Simulation summary

When a ThOs₂B₂(111) slab in Fddd is calculated with RPBE, the adsorption energy of whole N2 in RPBE is -0.74 eV. When the (01-11) surface of W2Al in P-3m1 is calculated with RPBE, the adsorption energy of whole N2 in RPBE is -0.72 eV.